| formula | space group | method | result |
|---|---|---|---|
| Ge3SnSi2N8 | R-3m | GGA-PBE | unit-cell volume (hexagonal axes, 42 atoms) 427.2 Å³ |
| MgSiP2 | P3m1 | PET-OMat-S (machine-learned potential) | unit-cell volume 86.49 Å³; number of formula units Z 1 |
| InIBr2 | Cm | LDA | unit-cell volume (Z = 4) 526.9 Å³; volume per atom 32.93 Å³ |
| body-centered cubic Ru | - | GGA-PBEsol | unit-cell volume (2 atoms) 27.48 Å³ |
| Mo6Ru7 | R-3m | PET-OMat-S (machine-learned potential) | unit-cell volume (hexagonal axes) 587.5 Å³; number of atoms in the cell 39 |
| V5IrSi2 | Pmmm | r²SCAN | unit-cell volume (Z = 2) 204.8 Å³; volume per atom 12.80 Å³ |
| NaCrO2 | I4_1/amd | r2SCAN+U+rVV10 | unit-cell volume (16 atoms) 156.5 Å³ |
| Sc2Mn3Fe | Cmcm | r²SCAN | unit-cell volume (Z = 4) 383.5 Å³ |
| CsNbBr3 | P63/mmc | r²SCAN | unit-cell volume (Z = 2) 326.9 Å³; volume per atom 32.69 Å³ |
| TlSbS2 | P-1 | r²SCAN | unit-cell volume 230.0 Å³; number of atoms in the cell 8 |
| Y3MgH4 | P4/mmm | r²SCAN | unit-cell volume 126.4 Å³; number of atoms in the cell 8; volume per atom 15.80 Å³ |
| W4Pt5Cu | P4/mmm | EAM (force field) | unit-cell volume 158.7 Å³; number of formula units Z 1 |
| La2Ag2Si3 | Cmcm | r²SCAN | unit-cell volume (Z = 4) 600.3 Å³; volume per atom 21.44 Å³ |
| NaAg2Cd4 | I4/mmm | r²SCAN | unit-cell volume (Z = 2) 296.8 Å³; volume per atom 21.20 Å³ |
| BaSe2 | Pa-3 | r2SCAN+rVV10 | unit-cell volume 445.0 Å³; number of formula units Z 4; volume per atom 37.08 Å³ |
| PbMnO4 | P2_1/c | PBE+U | unit-cell volume (24 atoms) 367.7 Å³; volume per atom 15.32 Å³ |
| Nb2Ti3Mo4 | P-3m1 | MACE-MPA-0 (machine-learned potential) | unit-cell volume 148.4 Å³; number of atoms in the cell 9 |
| NbSiC2 | R3m | GGA-PBE | unit-cell volume (hexagonal axes, Z = 3) 148.7 Å³; volume per atom 12.39 Å³ |
| LiMgCo2O4 | P2/m | r2SCAN+U | unit-cell volume 73.28 Å³; number of atoms in the cell 8 |
| Ga7P5Sb2 | R3m | r2SCAN+D4 | unit-cell volume (hexagonal axes, Z = 3) 935.3 Å³ |
| MgSc2SiO6 | R-3 | HSE06 | unit-cell volume (hexagonal axes) 295.9 Å³; number of formula units Z 3; volume per atom 9.863 Å³ |
| La2Pt9Ga16 | Immm | r²SCAN | unit-cell volume (Z = 2) 933.7 Å³; volume per atom 17.29 Å³ |
| Hf9Mn4Fe | P6_3/mmc | GGA-PBE | unit-cell volume (Z = 2) 497.0 Å³ |
| Cd2SPo | I-42d | HSE06 | unit-cell volume 500.8 Å³; number of formula units Z 4; volume per atom 31.30 Å³ |
| In2Ga2S5Se | C2 | LDA | unit-cell volume 402.5 Å³; number of formula units Z 2 |
| AlB2-type ZrB2 | - | r2SCAN+D3(BJ)-ATM | unit-cell volume 30.62 Å³; number of atoms in the cell 3 |
| CoPdNi | I4mm | PET-OMat-S (machine-learned potential) | unit-cell volume (6 atoms) 74.59 Å³; volume per atom 12.43 Å³ |
| Mg3Al2N4 | C2/c | r²SCAN | unit-cell volume (36 atoms) 388.4 Å³; volume per atom 10.79 Å³ |
| Na2GaAlO4 | I-4 | MACE-MPA-0 (machine-learned potential) | unit-cell volume 210.9 Å³; number of formula units Z 2; volume per atom 13.18 Å³ |
| Mo2PtNi | Pmmm | GGA-PBEsol | unit-cell volume 55.59 Å³; number of formula units Z 1; volume per atom 13.90 Å³ |
| MoTi3Si2Ge2 | Pmm2 | GGA-PBE | unit-cell volume 125.3 Å³; number of atoms in the cell 8; volume per atom 15.66 Å³ |
| AlB2-type CrB2 | - | r²SCAN | unit-cell volume (3 atoms) 23.46 Å³ |